titanium trifluoride in Cmmm by r²SCAN+U -> net magnetic moment per formula unit 0.00 μB
CdIn4As4S in R3m by r²SCAN+rVV10 -> net magnetic moment 0.00 μB/formula unit
lanthanum ferrite in R3m by HSE06 -> net moment per formula unit 0.00 μB
KIn3 in I-4m2 by r2SCAN -> magnetic moment 0.00 μB/formula unit
LiCa2In in Fm-3m by PBE -> net moment 0.00 μB per formula unit
NbMnNi2 in I4/mmm by r²SCAN+rVV10 (remark: another spin order may be lower) -> total spin moment per formula unit 2.76 μB
Mg3Nb2O8 in R-3m by r2SCAN -> total spin moment per formula unit 0.00 μB
VSTe in P2/m by HSE06 (remark: another spin order may be lower) -> magnetic moment 1.01 μB/formula unit
Hg3BeS4 in R-3 by r²SCAN+rVV10 -> magnetic moment per formula unit 0.00 μB
HoAuIn in P-62m by PBEsol (remark: 4f moments left out) -> total magnetic moment 0.00 μB per formula unit
HfMoO4(SeO3) in P1 by r²SCAN+D4 -> total spin moment per formula unit 0.00 μB
Fe2SbSe in P-6m2 by PBEsol (remark: another spin order may be lower) -> magnetic moment 2.41 μB per formula unit
CsCl-type CoSi in Pm-3m by vdW-DF-cx -> magnetic moment 0.44 μB/formula unit
Na2Sn3 in Fdd2 by r2SCAN -> total magnetic moment 0.00 μB/formula unit
FrCeSe2 in R-3m by r²SCAN+rVV10 -> net moment 0.00 μB per formula unit
Hf2MoWFe8 in P3m1 by LDA (remark: doubtful; another spin order may be lower) -> magnetic moment 1.86 μB/formula unit
Ru2Co3Au3 in P4mm by PBEsol (remark: another spin order may be lower) -> total magnetic moment per formula unit 7.29 μB
SrAu in Pm-3m by r²SCAN+rVV10 -> total spin moment 0.00 μB/formula unit
RuCoNi in C2/m by r2SCAN (remark: doubtful: two programs disagree under PBEsol; another spin order may be lower) -> total spin moment per formula unit 2.98 μB
PbMnO(BO3) in Pnma by r²SCAN+U+rVV10 -> net moment 4.00 μB per formula unit
discandium carbide in P-3m1 by r2SCAN -> total magnetic moment 0.00 μB per formula unit
Fe2V2O7 in P-1 by r²SCAN+U -> net magnetic moment 0.00 μB/formula unit
ScMnAsO in P4/nmm by r2SCAN (remark: other calculations of this phase find no net moment) -> magnetic moment per formula unit 3.78 μB
NaCaCo2F7 in Imma by r²SCAN+U -> magnetic moment 0.00 μB per formula unit